GGA-PBEsol run on monoclinic Rh2 Th5 (C2/c) finished: line resistivity at 8 nm linewidth and 300 K (square cross-section) = 112.3 μΩ cm